First-principles data

[r2SCAN] ScAlB4 (Cmmm): perceptual lightness L* = 74, a* value = 3, yellowness (b*) = 2, C*_ab = 4
[r2SCAN] Ti2MnAu (P4/mmm): perceptual lightness L* = 76, a* value = 1, yellowness (b*) = 4, C*_ab = 4
[r2SCAN] cubic NbVMo₂ (Fm3̄m, No. 225): perceptual lightness L* = 82, a* value = -2, yellowness (b*) = 1, C*_ab = 3
[r2SCAN] tetragonal Ti₄CoZn (P4/mmm, No. 123): perceptual lightness L* = 81, a* value = -1, yellowness (b*) = 5, C*_ab = 6
[r2SCAN] monoclinic TiNi₄Ga (C2/m, No. 12): perceptual lightness L* = 78, a* value = 0.00, yellowness (b*) = -5, C*_ab = 5
[r2SCAN] trigonal Ti₄In₂CN (P3̄m1, No. 164): perceptual lightness L* = 77, a* value = -1, yellowness (b*) = 4, C*_ab = 4
[r2SCAN] monoclinic CaNi₃Si₂ (C2/m, No. 12): perceptual lightness L* = 80, a* value = 1, yellowness (b*) = 8, C*_ab = 8
[r2SCAN] orthorhombic La₄AuGaO (Cmcm, No. 63): perceptual lightness L* = 77, a* value = 2, yellowness (b*) = 0.00, C*_ab = 2
[r2SCAN] ScZrAgIn (F-43m): perceptual lightness L* = 74, a* value = -2, yellowness (b*) = 4, C*_ab = 5
[r2SCAN] monoclinic BaAu₂In₂ (C2/m, No. 12): perceptual lightness L* = 80, a* value = 2, yellowness (b*) = 3, C*_ab = 4
[r2SCAN] cubic Sc₄Rh₇Sb₆ (Im3̄m, No. 229): perceptual lightness L* = 76, a* value = -2, yellowness (b*) = 4, C*_ab = 4
[r2SCAN] CaTiPd2 (P4/mmm): perceptual lightness L* = 78, a* value = 0.00, yellowness (b*) = 16, C*_ab = 16
[r2SCAN] tetragonal Sr₂ScPd₃Sb₄ (P4̄m2, No. 115): perceptual lightness L* = 68, a* value = -4, yellowness (b*) = -2, C*_ab = 4
[r2SCAN+rVV10] La5As4Se (C2/m): perceptual lightness L* = 63, a* value = 2, yellowness (b*) = 2, C*_ab = 2
[r2SCAN] tetragonal Zr₂NbIr (P4/mmm, No. 123): perceptual lightness L* = 82, a* value = 0.00, yellowness (b*) = 4, C*_ab = 4
[r2SCAN] hexagonal LaY₃ (P6̄m2, No. 187): perceptual lightness L* = 82, a* value = -1, yellowness (b*) = 1, C*_ab = 1